Calculated properties

crystal, space group, method, result
Rb3CuS2, R-3c, r2SCAN+rVV10, Pugh's ductility index (B/G) 3.02; longitudinal speed of sound 3.11 km/s; transverse elastic wave velocity v_t 1.49 km/s; v_m 1.68 km/s; Debye temperature 155 K; κ_min 0.33 W/mK
cubic Laves phase Al₂Sr, -, DFT (r2SCAN), interband imaginary permittivity ε″ at 3 eV 10; interband imaginary permittivity ε″ at 5 eV 5.0